First-principles data

Compound, Space group, Functional, Result
NaWO3, #221, GGA-PBE, volume of the conventional unit cell (Z = 1) 60.20 Å³
Sc4Ge4B3, #160, r²SCAN, volume of the unit cell (hexagonal axes) 504.2 Å³; number of atoms in the cell 33
Na2ZnGeO4, #25, MACE-MPA-0 (machine-learned potential), conventional cell volume 87.89 Å³; number of formula units Z 1; volume per atom 10.99 Å³
rutile VO2, P42/mnm, GGA-PBE, unit cell volume (Z = 2) 59.64 Å³; volume per atom 9.940 Å³
Cu2Cd3Se4, #111, r²SCAN+rVV10, unit cell volume (Z = 1) 235.6 Å³
Ba2Hg(BO3)2, #15, r²SCAN, unit-cell volume 833.4 Å³; number of atoms in the cell 44; volume per atom 18.94 Å³
HfVO4, #123, r²SCAN, volume of the unit cell 58.54 Å³; number of atoms in the cell 6; volume per atom 9.757 Å³
AgPtAsS2, Cmc21, r²SCAN, unit cell volume 387.8 Å³; number of atoms in the cell 20
Tl2Te5, I4/m, PW91, unit-cell volume (Z = 2) 508.4 Å³
PtAuAl4, #123, r²SCAN, unit cell volume (6 atoms) 105.9 Å³
Ag2HgSiS3Se, #8, HSE, cell volume V (16 atoms) 374.1 Å³
CaUF6, #84, r²SCAN+U, unit cell volume (16 atoms) 229.8 Å³
InGaSe2, #123, r²SCAN, unit cell volume 91.99 Å³; number of formula units Z 1; volume per atom 23.00 Å³
TaNbC, #156, r²SCAN, unit cell volume (Z = 1) 41.88 Å³
NaNGeO, #160, GGA-PBE, unit cell volume (hexagonal axes) 222.4 Å³; number of atoms in the cell 12
ScFeO3, #167, SCAN+rVV10, volume of the unit cell (hexagonal axes) 317.4 Å³; number of atoms in the cell 30; volume per atom 10.58 Å³
InAl2Sb3, P3m1, r²SCAN, conventional cell volume 188.1 Å³; number of formula units Z 1
TiWGe, #129, GGA-PBEsol, volume of the conventional unit cell (6 atoms) 90.47 Å³
CsK2AsO4, #121, HSE, unit cell volume 328.4 Å³; number of atoms in the cell 16; volume per atom 20.52 Å³
FeNiSi4, R-3m, GGA-PBEsol, unit cell volume (hexagonal axes) 229.0 Å³; number of formula units Z 3
NbHf2TaSi4, #47, PET-OMAD-S (machine-learned potential), volume of the conventional unit cell 130.5 Å³; number of formula units Z 1
Pb2SeTe, P4/mmm, r²SCAN, unit cell volume 129.3 Å³; number of atoms in the cell 4
HfGeN2O, #107, optB88-vdW+U, unit cell volume 155.4 Å³; number of atoms in the cell 10
MgCdHg2Se4, #38, HSE, volume of the unit cell 457.3 Å³; number of formula units Z 2